Computed values

* AgAl in Fd-3m: r²SCAN+D4 unit cell volume 520.6 Å³, number of atoms in the cell 32, volume per atom 16.27 Å³